Simulation summary

Formula  Space group  Method  Result
S2 Te1  C2  r2SCAN and r2SCAN+rVV10  electronic permittivity 8.96; ionic permittivity 1.93; refractive index 2.99; birefringence 0.907; reflectance below the gap 0.249; electronic polarisability 14.0 Å³ per formula unit
Ba2 F6 Pt1  Cmce  HSE06  electronic permittivity 2.40; refractive index 1.55; birefringence 0.008; reflectance below the gap 0.046; electronic polarisability 12.6 Å³ per formula unit